First-principles data

Calculations on tetragonal ordered HgS$_{0.75}$Se$_{0.25}$ (space group #115) with N12 yield a conventional cell volume (8 atoms) of 213.6 Å³.
With r²SCAN, we obtain for GdRu2Si2 (space group I4/mmm) a conventional cell volume of 167.4 Å³ and a number of formula units Z of 2.
With MACE-MPA-0 (machine-learned potential), we obtain for orthorhombic AuBiCeSb (space group #25) a conventional cell volume (8 atoms) of 209.1 Å³.
With r²SCAN, we obtain for Pd5Zn (space group Cmmm) a conventional cell volume of 175.5 Å³, a number of atoms in the cell of 12 and a volume per atom of 14.63 Å³.
With r2SCAN+D3(BJ)-ATM, we obtain for cubic Ca$_{8}$N$_{4}$Se (space group #216) a conventional cell volume of 1181 Å³, a number of atoms in the cell of 52 and a volume per atom of 22.71 Å³.
Calculations on tetragonal titanium molybdenum boride (Ti$_{2}$MoB$_{2}$) (space group #127) with r²SCAN yield a conventional cell volume of 114.5 Å³ and a number of atoms in the cell of 10.
Calculations on CoAg2Cu (space group P4/mmm) with HSE12s (remark: doubtful) yield a conventional cell volume of 62.38 Å³, a number of atoms in the cell of 4 and a volume per atom of 15.60 Å³.
Calculations on tetragonal CSi$_{2}$ThW$_{2}$ (space group #123) with r²SCAN yield a conventional cell volume of 96.06 Å³ and a number of formula units Z of 1.
With r²SCAN, we obtain for monoclinic calcium gold silicide (Ca$_{3}$Au$_{4}$Si$_{2}$) (space group #12) a conventional cell volume (18 atoms) of 399.2 Å³.
With rev-vdW-DF2, we obtain for rhombohedral Sr$_{2}$PtPd$_{3}$ intermetallic (space group #166) a conventional cell volume (hexagonal axes) of 361.3 Å³, a number of formula units Z of 3 and a volume per atom of 20.07 Å³.
Calculations on rhombohedral gallium carbide (Ga$_{4}$C$_{3}$) (space group #166) with r²SCAN yield a conventional cell volume (hexagonal axes, Z = 3) of 258.9 Å³ and a volume per atom of 12.33 Å³.
Calculations on cotunnite (PbCl2) (space group Pnma) with PET-OMAD-S (machine-learned potential) yield a conventional cell volume of 307.7 Å³ and a number of atoms in the cell of 12.